DFT results

DFT-r2SCAN gives triclinic Na₂HPO₄·H₂O [P-1, no. 2] an isochoric heat capacity (50 K) of 29 J/(mol K), an isochoric heat capacity (100 K) of 77 J/(mol K), an isochoric heat capacity (200 K) of 130 J/(mol K), an isochoric heat capacity (298 K) of 162 J/(mol K), an isochoric heat capacity (600 K) of 212 J/(mol K) and an isochoric heat capacity (1000 K) of 239 J/(mol K).